With HSE, we obtain for BaZrSe<sub>3</sub> (Pnma, No. 62) a computed band gap E<sub>g</sub> of 1.36 eV.

With HSE, we obtain for CaFeN (P4/mmm, No. 123) (temperature: 300) (remark: without scattering by electrons or spins, k-mesh untested; metallic, and in good metals electrons carry most of the heat; the lattice part leaves out scattering by electrons, so may be too high) a largest principal value of the lattice thermal conductivity tensor at room temperature (HSE06, phonon BTE) of 65.80 W/m·K, a directionally averaged lattice thermal conductivity κ<sub>L</sub> of the isotopically pure crystal at room temperature from the HSE06 phonon BTE of 35.04 W/m·K, a HSE06 lattice thermal conductivity in the a direction at room temperature from the phonon BTE of 16.22 W/m·K, a κ<sub>ph</sub>,b (300 K, HSE06 BTE) of 16.22 W/m·K and a c-axis κ<sub>l</sub> at room temperature obtained by solving the BTE at the HSE06 level of 65.80 W/m·K.

With r²SCAN with spin–orbit coupling, we obtain for n-type conduction in BaAl(BO<sub>3</sub>)F<sub>2</sub> (P6<sub>3</sub>/m, No. 176) a maximum power factor divided by relaxation time at room temperature with a Seebeck coefficient magnitude of at least 100 μV/K of 2.8 ×10¹⁰ W/(m K² s).

Calculations on TlCoPaS3 (Cmcm) with r²SCAN yield a vibrational contribution to the free energy at 50 K of 29 meV per atom, a vibrational contribution to the free energy at 100 K of 22 meV per atom, a vibrational contribution to the free energy at 200 K of -2 meV per atom, a vibrational contribution to the free energy at 298 K of -37 meV per atom, a vibrational contribution to the free energy at 600 K of -186 meV per atom and a vibrational contribution to the free energy at 1000 K of -444 meV per atom.

With r²SCAN with HSE06 band edges, we obtain for N<sub>O</sub> in Ca<sub>2</sub>Ti<sub>3</sub>O<sub>8</sub> (C2/m, No. 12) (Wyckoff position 4i (0.1, 0, 0.41)) (remark: further charges may be stable) a PL band width W(300 K) for electron capture by the 0 state of 0.73 eV.

With r²SCAN+rVV10, we obtain for NiGa2S4 (P-3m1) (at 600 K) a lattice thermal conductivity (k<sub>L</sub>) of 8.4 W/m·K, an isotopically pure lattice thermal conductivity of 8.5 W/m·K, a lattice contribution to the thermal conductivity with 100 nm grains of 5.3 W/m·K, a lattice thermal diffusivity of 4.1 mm²/s, an isochoric heat capacity per unit volume of 2.07 MJ/(m³ K) and an anharmonic phonon linewidth as a percentage of phonon frequency (weighted by heat capacity) of 1.9.

With r²SCAN, we obtain for Hf<sub>4</sub>InC<sub>2</sub>As (P-6m2, No. 187) an incompressibility of 153 GPa.

With r²SCAN, we obtain for CaLaPt<sub>4</sub> (F-43m, No. 216) a Ca 3d partial density of states at the Fermi level per eV per Ca atom of 0.25, a La 5d partial density of states at the Fermi level per eV per La atom of 0.70, a La 4f partial density of states at the Fermi level per eV per La atom of 0.092 and a Pt 5d partial density of states at the Fermi level per eV per Pt atom of 0.57.

With r²SCAN, we obtain for Y2Fe3Ga9 (Cmcm) an atomic volume of 16.2 Å3/atom.

With r²SCAN+U+rVV10, we obtain for KNa<sub>2</sub>MnBr<sub>6</sub> (P1, No. 1) a Curie temp. of 7.4 K, a magnetic transition temperature (MFA) of 11 K, a Weiss temperature θ<sub>W</sub> of 11 K, a magnon energy bandwidth of 2.4 meV, a D<sub>sw</sub> of 9.1 meV Å² and a micromagnetic exchange constant of 0.05 pJ/m.

With HISS, we obtain for Pd<sub>3</sub>Au (I4/mmm, No. 139) (remark: doubtful: it relaxed to a cell whose proportions differ from the given one's by over 8%) an atomic volume of 15.6 Å3/atom.

With GGA-PBEsol, we obtain for FeCo<sub>4</sub>Pt<sub>8</sub> (C2/m, No. 12) (at 8 GPa) a net magnetization of 0.98 Bohr magnetons per atom.

With GGA-PBEsol, we obtain for a (01-12)-oriented surface of Ni<sub>4</sub>Be<sub>3</sub>Si<sub>2</sub> (R-3m, No. 166) (spin polarization neglected) a work function φ of 4.47 eV.

Calculations on K<sub>4</sub>MnF<sub>6</sub> (R-3c, No. 167) with r²SCAN+U yield a Weiss temperature θ<sub>W</sub> of -0.26 K.

Calculations on CsRbPbZn2S4 (Cm) with r²SCAN yield a directionally averaged hole effective mass (harmonic mean) of 1.174 m_0, a highest Γ-point phonon frequency of the simulation cell of 321.8 cm^-1 and an alloy formation enthalpy from the C2/m parent compounds Cs<sub>2</sub>PbZn<sub>2</sub>S<sub>4</sub> and Rb<sub>2</sub>PbZn<sub>2</sub>S<sub>4</sub> of 2.614 meV per atom.

Calculations on BaPdIn (Pbcm, No. 57) with r²SCAN yield a mean atoms-in-molecules (AIM) basin volume for Ba of 29.3 Å^3, a mean atoms-in-molecules (AIM) basin volume for Pd of 27.2 Å^3 and a mean atoms-in-molecules (AIM) basin volume for In of 27.1 Å^3.

Calculations on amorphous Co<sub>74</sub>Fe<sub>15</sub>Hf<sub>11</sub> with r²SCAN (remark: a learned potential made the glass) yield a ρ of 9.78 g/cc.

With r²SCAN+rVV10, we obtain for ordered Ba<sub>0.5</sub>Sr<sub>0.5</sub>S (P4/nmm, No. 129) an energy above the convex hull of 25 meV per atom, a cohesive energy of 5.03 eV per atom and a mass density of 3.99 g/cc.

With r²SCAN, we obtain for Ag<sub>6</sub>InGa<sub>12</sub> (R-3m, No. 166) an Ag 4d partial density of states at the Fermi level per eV per Ag atom of 0.068, an In 5s partial density of states at the Fermi level per eV per In atom of 0.039, an In 5p partial density of states at the Fermi level per eV per In atom of 0.29, a Ga 4s partial density of states at the Fermi level per eV per Ga atom of 0.10 and a Ga 4p partial density of states at the Fermi level per eV per Ga atom of 0.30.

Calculations on KGaPbS<sub>4</sub> (I-4, No. 82) with SevenNet-l3i5 (machine-learned potential) yield an atomic volume of 32.0 Å3/atom.

With r²SCAN, we obtain for Y2Ni4AlSi3 (P-4m2) (+1.6% biaxial strain in the (001) plane, other dimensions held) a ⟨d<sub>NN</sub>⟩ of 2.479 angstrom, a minimum distance from Ni to its nearest neighbors of 2.305 angstrom and a longest Ni bond length in the first coordination shell of 2.385 angstrom.

With r²SCAN, we obtain for the crystalline MoN/HfO<sub>2</sub> interface, with 7 O/nm² at the interface (remark: a learned potential made the glass; this method failed its lab check) an EWF of 5.451 eV.

Calculations on Ga3Sn2 (R-3m) with r²SCAN yield a ⟨q<sub>Bader</sub>⟩(Ga) of -0.04 e and a ⟨q<sub>Bader</sub>⟩(Sn) of 0.06 e.

Calculations on FeTh2S5 (C2/c) with r²SCAN shifted to the HSE06 gap yield a computed optical absorption onset relative to E<sub>g</sub> of 0.08 eV, a direct absorption edge (α = 10 μm⁻¹) of 3.34 eV, a direct optical absorption coefficient α at λ = 589 nm of 0.00 per μm and an ideal solar cell efficiency η (thickness L = 0.5 μm, direct absorption) of 9.1 %.

With HSE, we obtain for the Zr 3d5/2 photoelectron line of ZrMo<sub>2</sub>O<sub>8</sub> (Pmn2<sub>1</sub>, No. 31) a binding energy E<sub>B</sub> (E<sub>VBM</sub> = 0) of 177.91 eV.

With r²SCAN, we obtain for BaCu<sub>2</sub>SbAs (P4/nmm, No. 129) a N(E<sub>F</sub>) with SOC of 0.38 per eV per atom.

With SCAN, we obtain for AgCu<sub>7</sub> (P-6m2, No. 187) (at 12 GPa) a computed band gap E<sub>g</sub> of 0.00 eV.

With r²SCAN+U, we obtain for SrMn4O8 (C2/m) (at 300 K) a median heat-carrier speed in the least thermally conductive direction of 2.6 km s⁻¹ and a τ<sub>median</sub> of heat carriers along the axis of smallest κ of 16 ps.

With r²SCAN+U, we obtain for Tl2Mn(H2P2O7)2·2H2O (P-1) a single-crystal elastic constant C44 of 8.9 GPa, a single-crystal elastic constant C55 of 6.1 GPa, a single-crystal elastic constant C66 of 7.6 GPa, a single-crystal elastic constant C14 of 0.2 GPa, a single-crystal elastic constant C15 of 1.7 GPa and a single-crystal elastic constant C16 of 7.7 GPa.

With r²SCAN, we obtain for Sr4PtO6 (R-3c) (at 600 K) a grain-interior phonon thermal conductivity parallel to a at 100 nm grain size of 1.7 W/m·K, a lattice thermal conductivity κ<sub>L</sub> of an individual 100 nm crystallite along the b axis of 1.7 W/m·K and a κ<sub>L</sub> along c in a single 100 nm grain of 1.9 W/m·K.

Calculations on Mg<sub>2</sub>La on ZnO(0001) with r²SCAN with HSE06 band edges (remark: this method failed its lab check) yield a Schottky barrier to the conduction band of 0.12 eV and a Schottky barrier to the valence band of 2.38 eV.

Calculations on Sc<sub>2</sub>CoSn<sub>6</sub> (Cmmm, No. 65) with r²SCAN yield a per-atom electron population of the occupied Sc(3d) states of 1.9, a normalized first moment of the occupied Sc 3d projected density of states about E<sub>F</sub> of -1.61 eV, a per-atom electron population of the occupied Co(3d) states of 8.1, a normalized first moment of the occupied Co 3d projected density of states about E<sub>F</sub> of -1.34 eV, a per-atom electron population of the occupied Sn(5s) states of 1.4 and a normalized first moment of the occupied Sn 5s projected density of states about E<sub>F</sub> of -7.40 eV.